DFT results

## VOF (space group No. 5)
r2SCAN+U shifted to the HSE06 gap results
refractive index at 589 nm in a direction 10° from the a axis: 2.27
refractive index (589 nm, 10° from c): 2.36
n (E ∥ b, λ = 589 nm): 2.37

## BaNi2P2 (space group I4/mmm)
DFT-r2SCAN results
formation energy: -0.89 eV atom⁻¹

## CrMo2Nb3C2N4 (space group No. 8)
DFT-r2SCAN results
average volume per atom: 10.3 Å³/atom

## SnIn15Mg4 (space group No. 123)
DFT-r2SCAN results
ωp: 6.97 eV
Fermi velocity vF (rms): 11.1 ×10⁵ m/s
ρ·λ: 11.9 ×10⁻¹⁶ Ω m²
lowest plasma frequency ωp: 6.40 eV
maximum Drude plasma frequency: 7.24 eV
best-axis ρλ: 11.0 ×10⁻¹⁶ Ω m²

## ScGeSbO6 (space group P42nm), Ge vacancy, in the growth that favours it most
r2SCAN with HSE06 band edges results
formation energy (EF = Eg/2): 7.35 eV

## CoNiCu (space group P3m1), at 12 GPa
PBEsol+SOC results
net magnetic moment μ: 0.67 μ_B/atom

## monoclinic wolframite NbScO4(010) surface, 17.0 Å thick
DFT-HSE06 results
⟨dNN⟩: 1.919 Å
geometric slab thickness excluding atomic radii: 15.72 Å
minimum distance between any two atoms: 1.839 Å

## MgAu11 (space group Cmmm)
DFT-r2SCAN results
dNN(Au–Au): 2.87 Å
closest Mg–Au contact distance: 2.87 Å

## IrRh3Y2 (space group No. 166)
DFT-r2SCAN results
L* value: 84
CIELAB red-green coordinate a*: 4
yellowness (b*): 2
C*: 4

## CuPdPtCo (space group No. 216)
DFT-r2SCAN results
mass per unit volume: 13.05 g cm⁻³
⟨dNN⟩: 2.597 Å
unit-cell parameter a: 5.997 Å
mean distance between the cobalt site and the 8 closest atoms: 2.597 Å

## LaAuAs (space group P63/mmc), Si substituting for As, 1 in 8
DFT-PBEsol results
energy of substitution: 0.08 eV

## Sm2O2Se(10-10) surface (space group No. 164), terminated by half a plane of Se over SmO
DFT-r2SCAN results
remark: 4f levels left out
isotropic surface stress f (tensile positive): -0.1 N/m

## Ag7Te2S2 (space group No. 12)
DFT-r2SCAN results
Ag-4d N(EF) per eV per Ag atom: 0.15
Te-5s N(EF) per eV per Te atom: 0.006
Te-5p N(EF) per eV per Te atom: 0.74
S-3p N(EF) per eV per S atom: 0.78

## Ga2K2As3 (space group No. 14)
r2SCAN+SOC results
hole eff. mass (directional harmonic avg.): 0.412 m₀

## ScLaO2S (space group No. 99)
DFT-r2SCAN results
hole eff. mass (directional harmonic avg.): 0.922 m₀

## SrRb2O2 (space group No. 164)
DFT-r2SCAN results
bulk modulus B: 11 GPa